formula, symmetry, method, result
InGaPAs, "P3m1, #156", WC, conventional cell volume 96.69 Å³; number of formula units Z 1
Ba2ScAsO6, "Fm-3m, #225", SevenNet-0 (machine-learned potential), conventional cell volume (40 atoms) 532.1 Å³
Zr4Mo3, C2/m, EAM (force field), conventional cell volume (Z = 2) 267.6 Å³
RbCdAs, "P4/nmm, #129", LAK, conventional cell volume 184.0 Å³; number of formula units Z 2
LaRhSi, "P4/nmm, #129", r2SCAN meta-GGA, conventional cell volume 132.4 Å³; number of atoms in the cell 6
BaZnO2, "Pna2_1, #33", r2SCAN+D3(BJ), conventional cell volume (Z = 4) 269.6 Å³
fluorite-type PtSn2, -, PET-OMAD-S (machine-learned potential), conventional cell volume 268.2 Å³; number of atoms in the cell 12
Pb2CrSbO6, "C2/m, #12", PET-OMat-S (machine-learned potential), conventional cell volume (Z = 2) 260.9 Å³; volume per atom 13.05 Å³